First-principles data

C3H6MnN4O4 in Pca21 / DFT-HSE06 / calculated minimum direct band gap: 4.79 eV
Na₂ZnSnS₄ in #121 / B3LYP / volume: 25.9 A^3/atom
melt-quenched amorphous Al₀.₅₂Ti₀.₃₅Ta₀.₁₃O₁.₈₀₅ / r²SCAN+rVV10 (remark: a learned potential made the glass) / mass density: 4.31 g/cm^3
TiCo in #221, [111] axis strained uniaxially by -2.4% / PET-OMat-S (machine-learned potential) / energy relative to the unstrained structure: 4.447 meV/atom / σ (uniaxial, tension positive): -4.524 GPa
MnFe₂Co₄Pt₂ in #156 / MS0 / magnetization M: 1.88 μB per atom
Ca₂Pt₂Sn in #71 / DFT-PBEsol / calculated electronic band gap: 0.00 eV
Cd₃BeTe₄ in #121 / DFT-HSE06 / calculated minimum direct band gap: 1.99 eV / calculated energy gap including spin-orbit interaction: 1.69 eV / ρ: 5.64 g/cm^3 / signed distance to the hull of all other phases (positive above): 23 meV/atom
Zr₃NiPtAuZn₃ in #174 / DFT-r2SCAN / shear modulus: 57.6 GPa / elastic modulus: 153 GPa / Poisson's ratio: 0.33 / ρ: 10 g/cm^3 / modulus of hydrostatic compression: 146 GPa / universal anisotropy index A^U: 0.54